{"compound": "Y-Mn-Sn compound Y6MnSn2", "space_group": "P-62m", "system": "(10-10) surface plane, film thickness 14.0 Å", "method": "PBEsol+DMFT", "electronic heat capacity coefficient γ [mJ/(mol K²)]": 44.271}
{"compound": "ordered NbMo0.5W0.5S4", "space_group": "Pmm2", "method": "PBEsol+DMFT", "electronic heat capacity coefficient γ [mJ/(mol K²)]": 6.204}
{"compound": "CoSn2 (cobalt distannide)", "space_group": "I4/mcm", "method": "PBEsol+DMFT", "electronic heat capacity coefficient γ [mJ/(mol K²)]": 4.680}
{"compound": "Ti-Ir-Zn compound Ti3Ir2Zn3", "space_group": "P-62m", "system": "(10-10) surface plane, film thickness 6.0 Å", "method": "PBEsol+DMFT", "electronic heat capacity coefficient γ [mJ/(mol K²)]": 11.280}
{"compound": "Co2Ge", "space_group": "Fm-3m", "method": "PBEsol+DMFT", "electronic heat capacity coefficient γ [mJ/(mol K²)]": 21.816}
{"compound": "2H-VTe2", "space_group": "P63/mmc", "system": "on the lattice of MoTe2", "method": "PBEsol+DMFT", "electronic heat capacity coefficient γ [mJ/(mol K²)]": 19.908}
{"compound": "Co2PdPt5", "space_group": "I4/mmm", "system": "+2.4% uniaxial strain along [001]", "method": "PBEsol+DMFT", "electronic heat capacity coefficient γ [mJ/(mol K²)]": 194.40}
{"compound": "Co-Pt-Ni-Al compound CoPtNi3Al5", "space_group": "I4/mmm", "method": "PBEsol+DMFT", "electronic heat capacity coefficient γ [mJ/(mol K²)]": 16.49}